Computed values

Mn4O3F5 [Imm2]
functional: r²SCAN+U
magnetic moment: 0.0 μB/atom

ZrNb3Fe4Sb4 [P-43m]
functional: DFT-r2SCAN
magnetic moment: 0.0 μB/atom

CuMn2InSe4 [I-42m]
functional: r²SCAN+rVV10
magnetic moment: 0.0 μB/atom

OsInO4 [P21/c]
functional: mTASK
magnetic moment: 0.5 μB/atom

KZnF3 (potassium zinc trifluoride) [P63/mmc]
functional: DFT-PBEsol
magnetic moment: 0.0 μB/atom

La2Mo2Te5 [Pmma]
functional: r²SCAN+rVV10
magnetic moment: 0.0 μB/atom

Ga6Cr4Se15 [Cm]
functional: DFT-r2SCAN
magnetic moment: 0.5 μB/atom

MnGeSe4 [P2/m], AFM, alternating (010) planes
functional: rev-vdW-DF2
magnetic moment: 0.0 μB/atom

neodymium hafnium oxide pyrochlore
functional: DFT-r2SCAN
remark: 4f moments left out
magnetic moment: 0.0 μB/atom

YCo3B2 [P6/mmm]
functional: rVV10
magnetic moment: 0.0 μB/atom

NaLiNpBr6 [P-31c]
functional: r²SCAN+rVV10
magnetic moment: 0.0 μB/atom

GaSbO4 (gallium antimonate) [Cmmm]
functional: DFT-r2SCAN
magnetic moment: 0.0 μB/atom